barium metagermanate (No. 19) was studied in r²SCAN, where its cell volume (Z = 4) equals 341.4 Å³.
Within PET-OMat-S (machine-learned potential), ZrNi2In3 (No. 191) is found to have a cell volume (6 atoms) of 112.8 Å³ and a volume per atom of 18.80 Å³.
KAgTe (No. 129) was studied in PET-OMAD-S (machine-learned potential), where its cell volume (Z = 2) equals 175.4 Å³ and its volume per atom equals 29.24 Å³.
AgAu (No. 141) was studied in r²SCAN, where its cell volume (8 atoms) equals 139.2 Å³.
Within GGA-PBEsol, Ga6N5P (R3) is found to have a cell volume (hexagonal axes) of 454.0 Å³, a number of atoms in the cell of 36 and a volume per atom of 12.61 Å³.
HfSeTe (No. 12) was studied in rVV10, where its cell volume (Z = 4) equals 345.9 Å³.
La3RuZn2 (P4/mmm) was studied in HISS, where its cell volume (6 atoms) equals 154.1 Å³.
2H-molybdenum(IV) telluride was studied in rVV10, where its cell volume equals 159.4 Å³ and its number of atoms in the cell equals 6.